Computed values

Calculations on Mn₅W (No. 216) with DFT (r2SCAN) yield a formation energy from the elements of 0.15 eV atom⁻¹.
Calculations on Rb3NbTe2Se2 (Fmm2) with r2SCAN+rVV10 yield a formation energy from the elements of -1.14 eV atom⁻¹.